| formula | method | remark | result |
|---|---|---|---|
| melt-quenched amorphous Sb₄₈Te₂₉Se₂₃ | r2SCAN+rVV10 | a learned potential made the glass | density d 5.71 g/cm³ |
| melt-quenched amorphous 65.9SiO₂–14.4B₂O₃–14.4ZnO–5.4P₂O₅ (mol%) | r2SCAN+rVV10 | a learned potential made the glass | volumetric mass density 2.415 g/cm³; elastic modulus 48.478 GPa; cation coordination number (mean) 3.742; bond length averaged over all bonds 1.604 angstrom; E_form -2.659 eV per atom |